At the r2SCAN meta-GGA level, orthorhombic Sr3Pt2P3 (Cmcm) shows an energy above hull of 72 meV/atom, a cohesive energy of 4.55 eV/atom, a states at Fermi level of 0.28 per eV per atom, an unenhanced Sommerfeld coefficient of 5.36 mJ/(mol K²), a density of 6.82 g/cm³ and a formation energy with spin-orbit coupling of -1.171 eV/atom.
According to r2SCAN+rVV10, La2PtAs (Cmcm) has an energy above hull of 77 meV/atom, a cohesive energy of 5.87 eV/atom, a states at Fermi level of 0.73 per eV per atom, an unenhanced Sommerfeld coefficient of 6.92 mJ/(mol K²), a density of 8.37 g/cm³ and a formation energy with spin-orbit coupling of -1.441 eV/atom.